Simulation summary

Formula & Space group & Functional & Mean electron effective mass [electron masses] \\
\hline
C$_{5}$H$_{3}$Cl$_{2}$HgI$_{2}$N & C2/c & r2SCAN+rVV10 & 1.70 \\